HgSi18C18 (P3m1); r²SCAN; enthalpy of formation: -0.3 eV/atom
CaLa2Zn (P4mm); r²SCAN; enthalpy of formation: -0.1 eV/atom
MnAlP (Pnma); r²SCAN; enthalpy of formation: -0.4 eV/atom
Hf3Si2 (P4/mbm); HSE; enthalpy of formation: -0.9 eV/atom
Sr2CuN (Cmcm); r²SCAN; enthalpy of formation: -0.3 eV/atom
TiVI6 (P4_2/m); r²SCAN+U+rVV10; enthalpy of formation: -0.7 eV/atom
SnSbAs (Imm2); r²SCAN+rVV10; enthalpy of formation: 0.0 eV/atom
Li2MgHfSe4 (P2/m); HSE; enthalpy of formation: -1.5 eV/atom
ordered PtS1.25Te0.75 (Pm); r²SCAN+D3(BJ); enthalpy of formation: -0.4 eV/atom
Sc2GeS4 (Fd-3m); GGA-PBEsol; enthalpy of formation: -1.4 eV/atom
Y4W2Si3C3 (C2/c); r²SCAN; enthalpy of formation: -0.5 eV/atom
C8H7O9Tb (P-1); r²SCAN+rVV10; enthalpy of formation: -1.1 eV/atom
Tl2Se (P-3m1); r²SCAN+rVV10; enthalpy of formation: -0.4 eV/atom; vs expt.: Tl2Se (phase not stated): formation enthalpy -0.325 eV/atom (298.15 K)
Ga2Al3 (R-3m); r²SCAN; enthalpy of formation: 0.1 eV/atom
TlBrO4 (Pnma); r²SCAN; enthalpy of formation: 0.0 eV/atom
Mn4Ir3Al4 (P4/mmm); r²SCAN; enthalpy of formation: -0.6 eV/atom